Calculated properties

When PdAlO2 [R-3m, rhombohedral] is calculated with r2SCAN meta-GGA, the real part of the dielectric function at 633 nm is 1.3 and the Im(ε) at 633 nm is 3.3.
We ran DFT (PBEsol) on CsK2InCl6 [R3, rhombohedral] (+2% biaxial strain in the (0001) plane) and found that its volume is 34.3 Å³/atom.
When Rb2V3O8 [P4bm] is calculated with r2SCAN+U, the calculated lowest direct bandgap is 1.73 eV.
We ran r2SCAN+rVV10 on trigonal IrGe4(0001) deposited on rhombohedral CrCl3(0001) and found that its shortest interfacial contact distance is 3.62 Å and its dipole potential step across the interface is -0.44 eV.
When LaZnAsSe [R-3m, rhombohedral] is calculated with r2SCAN+rVV10, the E_hull is 128 meV atom⁻¹, the cohesive energy per atom is 4.19 eV atom⁻¹ and the theoretical density is 5.61 g cm⁻³.
We ran r2SCAN meta-GGA on Y4NiBi [P21/m] and found that its Y–Ni nearest-neighbor distance is 2.60 Å and its Y–Bi nearest-neighbor distance is 3.17 Å.
When the NiCuAl3(105) surface [I4mm, tetragonal] is calculated with the study of adsorption in HSE06 (starting from r2SCAN's structures) (remark: on one of two sides that nearly tie), the adsorption energy E_ads of H at the HSE06 level is -0.20 eV.
When PtLi7 [Fm-3m, cubic] (+2% biaxial strain in the (001) plane) is calculated with DFT (PBEsol) (remark: doubtful: the k-mesh, or the interpolation on it, may be too coarse), the density of states N(E) averaged over approximately EF ± 0.2 eV is 0.357 states/eV per atom.
We ran r2SCAN meta-GGA on LuRhIn [Pnma, orthorhombic] and found that its volume-normalised absorption cross-section of a small spherical particle in water over 400–700 nm is 14 μm²/μm³ and its volume-normalised absorption cross-section of a small spherical particle in water over 700–1350 nm is 5.4 μm²/μm³.
When amorphous Hf19.7Zr11.3Al4.2O57.6N7.1 is calculated with r2SCAN+rVV10 (remark: a learned potential made the glass; this method failed its lab check; its conductivities tend to be low), the κAF at 600 K is 1.01 W m⁻¹ K⁻¹.
When SrPdZn2 [R-3m, rhombohedral] is calculated with r2SCAN meta-GGA, the imaginary part of the interband dielectric function at 0.5 eV is 37, the imaginary part of the interband dielectric function at 0.75 eV is 44, the imaginary part of the interband dielectric function at 1 eV is 21, the imaginary part of the interband dielectric function at 1.25 eV is 12, the imaginary part of the interband dielectric function at 1.5 eV is 11 and the imaginary part of the interband dielectric function at 2 eV is 6.2.
When Zn7P10 [Fdd2] is calculated with r2SCAN meta-GGA, the Zn 3d PDOS per atom integrated over occupied states is 10, the mean energy of the filled zinc 3d states measured from the valence band edge is -6.82 eV, the P 3p PDOS per atom integrated over occupied states is 4.0 and the mean energy of the filled phosphorus 3p states measured from the valence band edge is -3.35 eV.
We ran r2SCAN+rVV10 on BaSrMnS3 [Pnma] (at 600 K) and found that its lattice thermal conductivity along the a axis within a single 100 nm grain is 1.0 W m⁻¹ K⁻¹, its single-grain lattice thermal conductivity κl (b axis, 100 nm grain) is 1.3 W m⁻¹ K⁻¹ and its single-grain lattice thermal conductivity κl (c axis, 100 nm grain) is 0.84 W m⁻¹ K⁻¹.
We ran r2SCAN meta-GGA on Ag2CuTaS4 [Pmn21, orthorhombic] and found that its vibrational free energy at 50 K is 32 meV atom⁻¹, its vibrational free energy at 100 K is 25 meV atom⁻¹, its vibrational free energy at 200 K is 1 meV atom⁻¹, its vibrational free energy at 298 K is -33 meV atom⁻¹, its vibrational free energy at 600 K is -180 meV atom⁻¹ and its vibrational free energy at 1000 K is -433 meV atom⁻¹.
When SeO2 [C2/c, monoclinic] is calculated with rMS-RPBEl, the electron effective mass is 0.69 m_e.
When MnWO3 [R-3, rhombohedral] is calculated with r2SCAN+U, the E_hull is 140 meV atom⁻¹ and the theoretical density is 8.10 g cm⁻³.